First-principles data

Within r²SCAN, Br5 Cl1 Cs2 Po1 (I4mm, tetragonal) is found to have a volume of the unit cell (18 atoms) of 681.4 Å³.

Within r2SCAN+U, Al1 In1 Ni2 O5 (C2/m, monoclinic) is found to have a volume of the unit cell of 763.2 Å³ and a number of formula units Z of 8.

Within PET-OMat-S (machine-learned potential), Np2 Te5 (P4_2/nmc, tetragonal) is found to have a volume of the unit cell (14 atoms) of 414.0 Å³ and a volume per atom of 29.57 Å³.

Within PBE0, Li1 N3 Si2 (Cmc2_1, orthorhombic) is found to have a volume of the unit cell of 231.6 Å³ and a number of formula units Z of 4.

Within MACE-MPA-0 (machine-learned potential), Ba3 Lu4 O9 (R3, rhombohedral) is found to have a volume of the unit cell (hexagonal axes) of 787.8 Å³, a number of atoms in the cell of 48 and a volume per atom of 16.41 Å³.

Within MACE-MPA-0 (machine-learned potential), Al1 N1 Y3 (Pm-3m, cubic) is found to have a volume of the unit cell of 109.6 Å³, a number of atoms in the cell of 5 and a volume per atom of 21.92 Å³.

α-samarium was studied in PBEsol, where its volume of the unit cell (hexagonal axes, 9 atoms) equals 286.6 Å³ and its volume per atom equals 31.84 Å³.

Within HSE06, Se4 Sn1 Zr1 (Imm2, orthorhombic) is found to have a volume of the unit cell (Z = 2) of 340.4 Å³ and a volume per atom of 28.37 Å³.